Computed values

Compound, Space group, Method, Result
tetragonal lanthanum cobalt manganese silicide (LaCoMnSi2), "I-4m2, No. 119", SevenNet-0 (machine-learned potential), conventional cell volume (10 atoms) 167.4 Å³; volume per atom 16.74 Å³
tetragonal W-Ru-Cu compound WRu3Cu2, "P4/mmm, No. 123", r2SCAN+SOC, volume of the unit cell (6 atoms) 80.38 Å³
orthorhombic GaAlNBi, "Pmm2, No. 25", DFT-PBE, unit cell volume 80.59 Å³; number of atoms in the cell 4
t-Te, -, DFT (LDA), cell volume V 93.41 Å³; number of atoms in the cell 3; volume per atom 31.14 Å³
trigonal cadmium zinc sulfide (CdZnS2), "P3m1, No. 156", DFT-PBEsol, unit cell volume 87.28 Å³; number of formula units Z 1; volume per atom 21.82 Å³
cubic cesium rubidium hydride (Cs3RbH4), "Pm-3m, No. 221", DFT-r2SCAN, unit cell volume 250.5 Å³; number of atoms in the cell 8
rhombohedral Al4As3Sb, "R3m, No. 160", DFT-r2SCAN, "volume of the conventional unit cell (hexagonal axes, 24 atoms) 586.8 Å³; volume per atom 24.45 Å³"
TiGeO4, F-43m, DFT-PBEsol, unit-cell volume 551.1 Å³; number of formula units Z 4; volume per atom 22.96 Å³
Li2CaMgGa2N4, Pc, HSEsol, unit-cell volume 214.6 Å³; number of atoms in the cell 20
cubic titanium tantalum oxide (Ti3TaO), "Pm-3m, No. 221", N12, unit-cell volume (Z = 1) 70.08 Å³
ε-FeSi-type NiSi, -, DFT-r2SCAN, unit-cell volume (8 atoms) 88.96 Å³; volume per atom 11.12 Å³
Mn3Ga, Pm-3m, DFT-PBEsol, volume of the unit cell 46.53 Å³; number of atoms in the cell 4
α-Sn, Fd-3m, DFT-r2SCAN, conventional cell volume (8 atoms) 283.3 Å³
SnSb4Se7, P-3m1, rev-vdW-DF2, cell volume V 324.5 Å³; number of formula units Z 1
trigonal PbSiCSn, "P3m1, No. 156", DFT-r2SCAN, unit cell volume (8 atoms) 167.6 Å³; volume per atom 20.95 Å³
VFe2Co3H3, P31m, DFT-r2SCAN, conventional cell volume (Z = 1) 73.71 Å³